We ran r2SCAN with HSE06 band edges on As_Se in GeIrSe (P2_1) (site 2a at 0.15 0.75 0.62) and found that its transition level above valence band (0/-1) is 0.01 eV and its transition level below conduction band (0/-1) is 1.34 eV.

When La_Hf–Sc_Hf in monoclinic HfO2 (P2_1/c) is calculated with hybrid DFT (HSE06) (remark: the host may rearrange around La_Hf–Sc_Hf(0)), the transition level above valence band (0/-2) is 1.33 eV and the transition level below conduction band (0/-2) is 4.36 eV.

We ran PBE0 on Hf_In–O_i in bixbyite In2O3 and found that its transition level above valence band (+2/+1) is 0.67 eV and its transition level above valence band (+1/-1) is 2.45 eV.

We ran r2SCAN with HSE06 band edges on Zr_i in BaZrO3 (I4/mcm) (remark: further charges may be stable) and found that its transition level above valence band (0/-1) is 4.23 eV and its transition level above valence band (-1/-2) is 4.50 eV.

We ran r2SCAN with HSE06 band edges on Vac_Mg in columbite-type MgV2O6 and found that its transition level above valence band (+4/+3) is 0.56 eV, its transition level below conduction band (+4/+3) is 3.00 eV, its transition level above valence band (+3/+2) is 0.81 eV, its transition level below conduction band (+3/+2) is 2.75 eV, its transition level above valence band (+2/-2) is 1.24 eV and its transition level below conduction band (+2/-2) is 2.33 eV.

When C on O's site in Bi6WO12 (R-3) (site 18f at 0.04 0.17 0.88) is calculated with hybrid DFT (HSE06) (remark: further charges may be stable), the transition level above valence band (+4/+3) is 1.12 eV, the transition level below conduction band (+4/+3) is 2.20 eV, the transition level above valence band (+3/+2) is 1.26 eV, the transition level below conduction band (+3/+2) is 2.07 eV, the transition level above valence band (+2/-2) is 1.93 eV and the transition level below conduction band (+2/-2) is 1.40 eV.

When Vac_Mg in BiMgVO5 (P2_1/c) is calculated with hybrid DFT (HSE06) (remark: further charges may be stable), the transition level above valence band (+3/+2) is 0.64 eV, the transition level below conduction band (+3/+2) is 3.76 eV, the transition level above valence band (+2/-2) is 1.19 eV and the transition level below conduction band (+2/-2) is 3.20 eV.

When F_O in Ti3O3N2 (Cmcm) (site 8f at 0 0.04 0.12) is calculated with r2SCAN with HSE06 band edges (remark: further charges may be stable), the transition level above valence band (+1/0) is 2.72 eV and the transition level below conduction band (+1/0) is 0.01 eV.

We ran hybrid DFT (HSE06) on Mg_Y in B1 YN and found that its transition level above valence band (0/-1) is 0.00 eV and its transition level below conduction band (0/-1) is 1.10 eV.

When F on O's site next to N on O's site in monoclinic ZrO2 (P21/c) is calculated with hybrid DFT (HSE06) (remark: F_O–N_O(+6) may not be converged; F_O–N_O(+5) may not be converged), the transition level above valence band (+6/+5) is 0.81 eV and the transition level below conduction band (+6/+5) is 4.40 eV.

We ran hybrid DFT (HSE06) on C_Si–Mg_Si in alpha-quartz SiO2 (remark: C_Si–Mg_Si(+2) can rearrange into a lower defect; the host may rearrange around C_Si–Mg_Si(+2); the host may rearrange around C_Si–Mg_Si(+1); C_Si–Mg_Si can rearrange into a lower defect) and found that its transition level above valence band (+2/+1) is 0.50 eV and its transition level below conduction band (+2/+1) is 7.29 eV.

When H_i in zircon ScVO4 is calculated with DD-RSH-CAM (remark: further charges may be stable), the transition level above valence band (+1/0) is 3.08 eV.

We ran hybrid DFT (HSE06) on interstitial Zn in NaZnPO4 (P21/c) (remark: further charges may be stable) and found that its transition level above valence band (+2/+1) is 3.35 eV, its transition level below conduction band (+2/+1) is 2.52 eV, its transition level above valence band (+1/0) is 3.42 eV and its transition level below conduction band (+1/0) is 2.45 eV.

We ran r2SCAN with HSE06 band edges on Si_Sb in BiSb3O9 (P2_1/m) (site 4f at 0.47 0.01 0.7) and found that its transition level above valence band (0/-1) is 1.16 eV and its transition level below conduction band (0/-1) is 2.52 eV.

We ran r2SCAN with HSE06 band edges on Ta_Cu in sulvanite-type Cu3TaS4 (P-43m) and found that its transition level above valence band (+1/0) is 1.41 eV, its transition level below conduction band (+1/0) is 1.51 eV, its transition level above valence band (0/-1) is 2.50 eV and its transition level below conduction band (0/-1) is 0.42 eV.

We ran DD-RSH-CAM on V_O in SrZr4(AsO4)6 (R-3) (site 18f at 0.01 0.18 0.09) and found that its transition level above valence band (+2/0) is 4.43 eV and its transition level below conduction band (+2/0) is 4.55 eV.

We ran hybrid DFT (HSE06) on O vacancy in Zr3GeO8 (I-42m) (site 8i at 0.21 0.21 0.41) (remark: further charges may be stable) and found that its transition level above valence band (+2/0) is 3.02 eV, its transition level below conduction band (+2/0) is 2.71 eV, its transition level above valence band (0/-1) is 5.21 eV, its transition level below conduction band (0/-1) is 0.51 eV, its transition level above valence band (-1/-2) is 5.68 eV and its transition level below conduction band (-1/-2) is 0.05 eV.

We ran hybrid DFT (HSE06) on Mn_Ga–Ga_i in GaN (remark: Mn_Ga–Ga_i(+2) has rearranged away from the named sites; Mn_Ga–Ga_i(+1) has rearranged away from the named sites) and found that its transition level above valence band (+2/+1) is 2.63 eV and its transition level below conduction band (+2/+1) is 0.56 eV.

We ran hybrid DFT (HSE06) on interstitial N in hexagonal La2O3 (P-3m1) (remark: further charges may be stable) and found that its transition level above valence band (0/-1) is 2.51 eV, its transition level below conduction band (0/-1) is 2.77 eV, its transition level above valence band (-1/-3) is 3.65 eV and its transition level below conduction band (-1/-3) is 1.63 eV.

When V_Na in Na8Ga2O7 (P2_1/c) (site 4e at 0.16 0.5 0.48) is calculated with r2SCAN with HSE06 band edges (remark: further charges may be stable), the transition level above valence band (0/-1) is 1.64 eV and the transition level below conduction band (0/-1) is 2.34 eV.

When Sn_As in monoclinic SiAs (site 4i at 0.04 0 0.32) is calculated with r2SCAN+rVV10 with HSE06 band edges, the transition level above valence band (0/-1) is 0.08 eV and the transition level below conduction band (0/-1) is 1.44 eV.

We ran r2SCAN with HSE06 band edges on Nb on Zr's site in SrZrF6 (Cmme) and found that its transition level above valence band (0/-1) is 6.99 eV.

When V_H in rock-salt RbH is calculated with r2SCAN+rVV10 with HSE06 band edges, the transition level above valence band (+1/0) is 2.40 eV and the transition level below conduction band (+1/0) is 1.51 eV.

We ran hybrid DFT (HSE06) on H_i in InAl2P3 (Cc) and found that its transition level above valence band (+1/-1) is 1.38 eV and its transition level below conduction band (+1/-1) is 0.94 eV.